First-principles data

Crystal, Symmetry, Functional, Unit cell volume (Z = 1) [Å³]
RuTiZrSr3O9, "P3m1, trigonal", MACE-MPA-0 (machine-learned potential), 197.9